hexagonal Y₁₀RhAl₃(0001) surface (space group P6₃/mmc), terminated by half a layer of Y over 3 Y
functional: r²SCAN
direction-averaged surface stress (tensile positive): 0.5 N/m

trigonal CsLaSnI₆ (space group P312)
functional: r2SCAN+rVV10
DOS effective mass m_d* of the conduction band: 6.8 m₀
N_c at 300 K: 4.4e+20 per cm³
energy separation to the next conduction band: 0.02 eV
effective mass of holes: 3.6 m₀
valence band DOS mass: 4.2 m₀
VB effective density of states at 300 K: 2.1e+20 per cm³

AgNpSbS4 (space group Imma)
functional: r2SCAN+rVV10
theoretical direct band gap: 0.42 eV

orthorhombic Sc₂ZnN (space group Cmcm)
functional: r²SCAN
shear modulus: 57.2 GPa
modulus of elasticity in tension: 147 GPa
Poisson's ratio ν: 0.29
density: 4.67 g/cm^3
bulk modulus: 114 GPa
elastic anisotropy index Aᵁ: 4.9

Li3Mn2PuSe6 (space group C2/m)
functional: r²SCAN
magnetic moment per atom: 1.1 μ_B/atom

rhombohedral Bi₂ZnZrO₆ (space group R3), positive charge carriers (holes)
functional: HSE06+SOC
highest power factor normalised by the relaxation time at 300 K: 33 ×10¹⁰ W/(m K² s)
highest power factor normalised by the relaxation time at 600 K: 44 ×10¹⁰ W/(m K² s)
highest power factor normalised by the relaxation time at 900 K: 44 ×10¹⁰ W/(m K² s)

orthorhombic WMoRhPt (space group Pmmm)
functional: r²SCAN
Fermi-level DOS projected onto W 5d orbitals (per eV per W atom): 0.59
Fermi-level DOS projected onto Mo 4d orbitals (per eV per Mo atom): 0.98
Fermi-level DOS projected onto Rh 4d orbitals (per eV per Rh atom): 0.43
Fermi-level DOS projected onto Pt 5d orbitals (per eV per Pt atom): 0.25

triclinic C₃₀H₂₈S₂ (space group P1̄)
functional: r2SCAN+rVV10
effective hole mass along a direction 3° from the a axis: 1.1 m₀
m_h* (4° from b): 23 m₀

YCu₂/O-terminated diamond (001) Schottky junction
functional: r²SCAN
γ_int: -5.03 J/m²

tetragonal InNbO₄ (indium orthoniobate) (space group I4₁/a)
functional: HSE06+BSE
binding energy of the lowest Q = 0 exciton: 0.456 eV
n(589 nm) with excitonic effects: 2.279

tetragonal CuScOTe (space group P4/nmm)
functional: r²SCAN
in-plane (ab) electron effective mass: 2.3 m₀
effective mass of electrons along the crystallographic c axis: 0.85 m₀

hexagonal ErCuSn (space group P6₃/mmc)
functional: r²SCAN
DOS at E_F with SOC: 0.29 per eV per atom